Within r2SCAN+rVV10, monolayer WS$_{2}$ with a cubic ZrO$_{2}$(111) overlayer (remark: an idealized interface; this method failed its lab check) is found to have an inverse interface capacitance with frozen ions of 10.3 m²/F and an added equivalent oxide thickness with frozen ions of 3.6 Å.

Within r2SCAN+rVV10, Al(111) with a Mg(OH)$_{2}$(0001) overlayer (remark: an idealized interface; this method failed its lab check) is found to have an inverse interface capacitance with frozen ions of 5.0 m²/F and an added equivalent oxide thickness with frozen ions of 1.7 Å.

P41212 SiO2(001) on Im-3m Mo(100) was studied in r2SCAN+rVV10 (remark: an idealized interface; this method failed its lab check), where its inverse interface capacitance with frozen ions equals -2.0 m²/F and its added equivalent oxide thickness with frozen ions equals -0.7 Å.

Fd-3m MgAl2O4(110) on Im-3m Ta(110) was studied in r2SCAN+rVV10 (remark: an idealized interface; this method failed its lab check), where its inverse interface capacitance with frozen ions equals -1.7 m²/F and its added equivalent oxide thickness with frozen ions equals -0.6 Å.

Within r2SCAN+rVV10, WC(11$\bar{2}$0) with a ferroelectric orthorhombic ZrO$_{2}$(210) overlayer (remark: an idealized interface; this method failed its lab check) is found to have an inverse interface capacitance with frozen ions of 1.3 m²/F and an added equivalent oxide thickness with frozen ions of 0.4 Å.